Calculated properties

* intermetallic Ag₈AuIn₂ (space group C2/m): DFT-r2SCAN convex hull distance ΔE_hull 41 meV atom⁻¹, cohesive energy 2.88 eV/atom, total DOS at the Fermi energy 0.26 per eV per atom, unrenormalised electronic heat capacity coefficient 6.7 mJ/(mol K²), ρ_calc 10.71 g/cm^3, E_form (SOC) -0.044 eV/atom
* AgGeTe₄ (space group P2₁/m): r2SCAN+rVV10 convex hull distance ΔE_hull 85 meV atom⁻¹, cohesive energy 2.83 eV/atom, total DOS at the Fermi energy 0.45 per eV per atom, unrenormalised electronic heat capacity coefficient 6.30 mJ/(mol K²), ρ_calc 6.41 g/cm^3, E_form (SOC) 0.042 eV/atom
* HgIn₄Te₃ (mercury indium telluride) (space group Pmn2₁): r2SCAN+rVV10 convex hull distance ΔE_hull 115 meV atom⁻¹, cohesive energy 2.58 eV/atom, total DOS at the Fermi energy 0.006 per eV per atom, unrenormalised electronic heat capacity coefficient 0.112 mJ/(mol K²), ρ_calc 5.81 g/cm^3, E_form (SOC) -0.230 eV/atom
* Y₄Mg₇Si₆ (yttrium magnesium silicide) (space group C2/m): DFT-r2SCAN convex hull distance ΔE_hull 52 meV atom⁻¹, cohesive energy 3.80 eV/atom, total DOS at the Fermi energy 0.39 per eV per atom, unrenormalised electronic heat capacity coefficient 15.5 mJ/(mol K²), ρ_calc 3.18 g/cm^3
* MnAu14Ga (space group Amm2): DFT-r2SCAN convex hull distance ΔE_hull 39 meV atom⁻¹, cohesive energy 3.43 eV/atom, total DOS at the Fermi energy 0.31 per eV per atom, unrenormalised electronic heat capacity coefficient 11.8 mJ/(mol K²), ρ_calc 17.25 g/cm^3, E_form (SOC) -0.055 eV/atom
* Sc4CoZn3 (space group P4/mmm): DFT-r2SCAN convex hull distance ΔE_hull 3 meV atom⁻¹, cohesive energy 3.55 eV/atom, total DOS at the Fermi energy 0.59 per eV per atom, unrenormalised electronic heat capacity coefficient 11.20 mJ/(mol K²), ρ_calc 5.08 g/cm^3
* intermetallic SrAg₅In₂ (space group Immm): DFT-r2SCAN convex hull distance ΔE_hull 82 meV atom⁻¹, cohesive energy 2.77 eV/atom, total DOS at the Fermi energy 0.37 per eV per atom, unrenormalised electronic heat capacity coefficient 6.88 mJ/(mol K²), ρ_calc 7.78 g/cm^3
* intermetallic La₂AgAl₃ (space group P6₃/mmc): DFT-r2SCAN convex hull distance ΔE_hull 11 meV atom⁻¹, cohesive energy 4.06 eV/atom, total DOS at the Fermi energy 0.52 per eV per atom, unrenormalised electronic heat capacity coefficient 7.38 mJ/(mol K²), ρ_calc 5.78 g/cm^3
* ScIr₃Ge₇ (scandium iridium germanide) (space group R3̄c): DFT-r2SCAN convex hull distance ΔE_hull 50 meV atom⁻¹, cohesive energy 5.18 eV/atom, total DOS at the Fermi energy 0.08 per eV per atom, unrenormalised electronic heat capacity coefficient 2.1 mJ/(mol K²), ρ_calc 10.35 g/cm^3, E_form (SOC) -0.388 eV/atom
* intermetallic Ni₃PdPt₁₂ (space group P4/mmm): DFT-r2SCAN convex hull distance ΔE_hull 10 meV atom⁻¹, cohesive energy 5.46 eV/atom, total DOS at the Fermi energy 1.29 per eV per atom, unrenormalised electronic heat capacity coefficient 48.6 mJ/(mol K²), ρ_calc 18.76 g/cm^3, E_form (SOC) -0.066 eV/atom
* BaAg₂GaGe (barium silver gallium germanide) (space group P4/nmm): DFT-r2SCAN convex hull distance ΔE_hull 88 meV atom⁻¹, cohesive energy 3.21 eV/atom, total DOS at the Fermi energy 0.50 per eV per atom, unrenormalised electronic heat capacity coefficient 5.85 mJ/(mol K²), ρ_calc 7.09 g/cm^3
* intermetallic Ti₂Pd₂Sn (space group Cmcm): DFT-r2SCAN convex hull distance ΔE_hull 58 meV atom⁻¹, cohesive energy 4.71 eV/atom, total DOS at the Fermi energy 0.50 per eV per atom, unrenormalised electronic heat capacity coefficient 5.95 mJ/(mol K²), ρ_calc 8.54 g/cm^3, E_form (SOC) -0.542 eV/atom
* V5Ge (space group Cmmm): DFT-r2SCAN convex hull distance ΔE_hull 48 meV atom⁻¹, cohesive energy 4.76 eV/atom, total DOS at the Fermi energy 0.81 per eV per atom, unrenormalised electronic heat capacity coefficient 11.46 mJ/(mol K²), ρ_calc 6.77 g/cm^3
* Sc₃RhO (scandium rhodium oxide) (space group Cmcm): DFT-r2SCAN convex hull distance ΔE_hull 24 meV atom⁻¹, cohesive energy 5.78 eV/atom, total DOS at the Fermi energy 0.80 per eV per atom, unrenormalised electronic heat capacity coefficient 9.45 mJ/(mol K²), ρ_calc 5.24 g/cm^3
* TiNi6Zn3 (space group P21/m): DFT-r2SCAN convex hull distance ΔE_hull 60 meV atom⁻¹, cohesive energy 3.98 eV/atom, total DOS at the Fermi energy 0.45 per eV per atom, unrenormalised electronic heat capacity coefficient 10.7 mJ/(mol K²), ρ_calc 8.54 g/cm^3
* intermetallic TaW₃ (space group Cm): DFT-r2SCAN convex hull distance ΔE_hull 14 meV atom⁻¹, cohesive energy 8.05 eV/atom, total DOS at the Fermi energy 0.33 per eV per atom, unrenormalised electronic heat capacity coefficient 3.12 mJ/(mol K²), ρ_calc 18.63 g/cm^3, E_form (SOC) -0.082 eV/atom